r2SCAN with HSE06 band edges run on LiMg4Os2H13 [P63/mmc, #194], Os self-interstitial, host decomposition products as atomic reservoirs (remark: further charges may be stable) finished: formation energy with Fermi level at valence band top (charge +4) = -3.42 eV, formation energy with Fermi level at valence band top (charge +3) = -2.54 eV, formation energy with Fermi level at valence band top (charge +2) = -1.51 eV, formation energy with Fermi level at valence band top (charge +1) = 1.24 eV, formation energy with Fermi level at valence band top (charge 0) = 3.48 eV, formation energy with Fermi level at valence band top (charge -1) = 6.65 eV
PBEsol run on Mo4CoRh [F-43m] finished: bulk modulus = 227 GPa
r2SCAN run on W2Co3Si [P63/mmc, #194] finished: mean spins with what they induce (Co) = 0.26 μB
r2SCAN run on Pd2Au6Al [C2/m, #12] finished: volume = 17 Å³ per atom
r2SCAN + SOC run on MnIrPtAl [I-4m2, #119] finished: magnetic anisotropy constant = 7.18 MJ/m³, magnetic anisotropy energy = 2.5 meV per magnetic atom
r2SCAN run on Ca2InRuO6 [P21/c, #14] finished: magnetic moment = 0.0 μB per atom
r2SCAN run on YPtF7 [P21/c, #14] finished: volume = 14 Å³ per atom
r2SCAN run on SrCaTc2O8 [I-4, #82] finished: electron effective mass = 3.20 electron masses
PBEsol run on RbMo3Se3 (0001) [P63/m, #176], d_slab = 4.5 Å finished: surface energy = 1.0 J/m²
r2SCAN run on Ca4Au5Zn2 [P2/m, #10] finished: electrons per atom (filled shells, Au 5d) = 9.8, band centre from the Fermi level (filled shells, Au 5d) = -4.79 eV, electrons per atom (filled shells, Zn 3d) = 10, band centre from the Fermi level (filled shells, Zn 3d) = -7.70 eV
r2SCAN+rVV10 run on KGdSiTe4 [P21, #4] finished: hole mass (along b) = 0.46 m_e, hole mass (at 7° from a) = 2.1 m_e, hole mass (at 7° from the normal to the ab plane) = 7.6 m_e
TASK run on HfAuF6 [R-3, #148] (remark: doubtful: a missing or small moment may come from starting with too little spin, or none) finished: density of states within about 0.2 eV of the Fermi level = 1.018 states/eV per atom
r2SCAN+U+rVV10 run on W2O2Te3Se4Cl8 [Cc, #9] finished: elastic constant (C11) = 31.8 GPa, elastic constant (C12) = 8.8 GPa, elastic constant (C13) = 12.4 GPa, elastic constant (C22) = 34.8 GPa, elastic constant (C23) = 16.4 GPa, elastic constant (C33) = 61.0 GPa
r2SCAN+rVV10 run on InGa3N4(010) [Cm] [wurtzite (11-20)] covered by LaMg(100) [Pm-3m] (remark: this method failed a lab check: work of separation) finished: work of separation = 3.12 J/m²
HSE12s run on V2RuIrRh8 [C2/m], +3.6% shear strain between [100] and [010] finished: calculated band gap = 0.0 eV
HSE06 run on NaPuCl6 [P-31m, #162] finished: calculated least direct gap = 2.20 eV
HSE06 run on wurtzite CdSe [P63mc, #186], substitutional Li on the Cd site (remark: further charges may be stable) finished: transition level above valence band (+1/-1) = 0.15 eV, transition level below conduction band (+1/-1) = 1.44 eV
r2SCAN run on Ta3AlC [Cmcm], (011) surface finished: surface energy = 2.8 J/m²
r2SCAN+rVV10 run on TeSO5 (010) [P-1, #2], outermost layer a half-occupied layer of O, subsurface a half-occupied layer of O, a half-occupied layer of O and O finished: surface energy = 0.5 J/m²
r2SCAN+rVV10 run on Pt(111) deposited on corundum-type In2O3(0001) (remark: this method failed a lab check: a work of adhesion's change between two substrates) finished: work of separation = 1.30 J/m², work of adhesion (at most twice the metal's surface energy) = 1.30 J/m², contact angle = 112 degrees
r2SCAN shifted to the HSE06 gap run on α-MnTe [P63/mmc, #194] finished: refractive index at 589 nm (across c) = 4.04, refractive index at 589 nm (along c) = 3.99; vs lab value: refractive index = 3.24 (in the basal plane, measured between 8 and 14 um, light propagating along c), refractive index = 3.26 (at 589 nm)
r2SCAN + SOC run on Sr2NiRh [Amm2, #38] finished: magnetic anisotropy constant = 0.16 MJ/m³, magnetic anisotropy energy = 0.054 meV per magnetic atom
r2SCAN with HSE06 band edges run on sinoite (Si2ON2), N on the Si site finished: transition level above valence band (+1/0) = 2.05 eV, transition level below conduction band (+1/0) = 4.56 eV, transition level above valence band (0/-1) = 3.36 eV, transition level below conduction band (0/-1) = 3.24 eV, transition level above valence band (-1/-2) = 3.73 eV, transition level below conduction band (-1/-2) = 2.88 eV
PBEsol run on AgCuCdSnSeS3 [P1, #1] finished: lowest optical phonon at the zone centre (negative if imaginary) = 44.22 cm⁻¹
r2SCAN run on MgTaVO6 [P42nm, #102] finished: mean Bader basin volume (Mg) = 4.6 Å³, mean Bader basin volume (Ta) = 9.0 Å³, mean Bader basin volume (V) = 6.2 Å³, mean Bader basin volume (O) = 12.7 Å³
r2SCAN run on GdTl (001) [P4/mmm, #123], outermost layer a half-occupied layer of Gd, subsurface Tl finished: work function = 2.8 eV
r2SCAN run on Cr3Si-type Nb3Rh (110), outermost layer a half-occupied layer of Nb, subsurface Nb and Rh finished: outer atoms move out from slab middle (Nb) = -0.28 Å
r2SCAN run on Y2Ni [Cmc21, #36] finished: mean Bader charge (Y) = 1.13 e, mean Bader charge (Ni) = -2.26 e
r2SCAN+U+rVV10 run on CrSn2O6 [P21/c] finished: volume = 11 Å³ per atom
r2SCAN run on Ba2CrO5 (20-1) [C2/m, #12], outermost layer 2 O, subsurface Cr finished: surface energy = 0.4 J/m²
r2SCAN+rVV10 run on NaPb2InCl8 [P2/m, #10] finished: nearest neighbours (In–Cl) = 2.53 Å, nearest neighbours (Na–Cl) = 2.77 Å, nearest neighbours (Pb–Cl) = 2.78 Å
r2SCAN+U run on MnAuPaO6 [P42nm, #102] finished: electron effective mass = 1.70 electron masses